1. trigonal Ti₃VAl₂C₂ (titanium vanadium aluminum carbide) (space group P3m1): r2SCAN lowest zone-centre optic mode frequency (negative when imaginary) 103.8 cm-1